DFT results

Y3IrAu2Zn3 (P-62m) by r²SCAN → density of states at the Fermi level with spin-orbit coupling 0.75 per eV per atom